Computed values

Within DFT-r2SCAN, Cr1 Fe3 O16 V4 (C2) (remark: other calculations of this phase find no net moment) is found to have a magnetic moment per formula unit of 1.99 μB. Within DFT-PBE, Ca1 Pd3 (Pm-3m) is found to have a magnetic moment of 0.00 μB per formula unit. Within DFT-HSE06, Re1 Te2 (P-3m1) (remark: another spin order may be lower) is found to have a magnetic moment of 2.23 μB/formula unit. Within DFT-PBEsol, Al6 Cr1 Zr1 (P4/mmm) is found to have a net magnetic moment of 1.66 μB per formula unit.